formula; symmetry; theory; unit-cell volume [Å³]; number of formula units Z; volume per atom [Å³]
FrCsH2O2; Cm; r2SCAN+D3(BJ)-ATM; 226.6; 2; 18.88